formula & space group & system & functional & remark & result \\
\hline
La4N2Se3 & C2/m & - & HSE06 hybrid DFT & - & computed minimum vertical gap between the valence and conduction bands 2.15 eV; computed band gap in the presence of spin-orbit coupling 1.90 eV \\
LaNi2Ge2 & I4/mmm & - & DFT (PBEsol) & - & density of states within about 0.2 eV of the Fermi energy 0.831 states/eV per atom \\
GePo3O8 & Ia-3 & - & HSE06, of the electrons alone, at long wavelengths & - & refraction index 2.279; refractive index anisotropy (Δn) 0.000 \\
Ta2NbIn & P4/mmm & with the lattice vectors of Zr2NbIn & DFT-LDA & doubtful & ⟨vF⟩ 3.324 10⁵ m/s \\